Calculated properties

Sr(SH)I [P6_3mc, No. 186] was studied in r2SCAN+rVV10, where its E_f equals -1.42 eV atom⁻¹.